Simulation summary

[r2SCAN+rVV10] C4H10O2SSn (Pnma): calculated min. direct gap = 4.37 eV, calculated E_g^SOC = 4.37 eV